When erbium pyrogermanate (C2/m, #12) is calculated with DFT (r2SCAN) (remark: 4f moments left out), the total magnetic moment is 0.00 μB/formula unit.
We ran DFT (r2SCAN) on Cu3S2Tl (P-3m1, #164) and found that its total magnetic moment is 0.00 μB/formula unit.
We ran DFT (r2SCAN) on NiPt9Ta2 (P4/mmm, #123) (remark: other calculations of this phase find no net moment) and found that its total magnetic moment is 1.44 μB/formula unit.
When CrIr2Rh (Ama2, #40) is calculated with MS-B86bl (remark: other calculations of this phase find no net moment), the total magnetic moment is 0.87 μB/formula unit.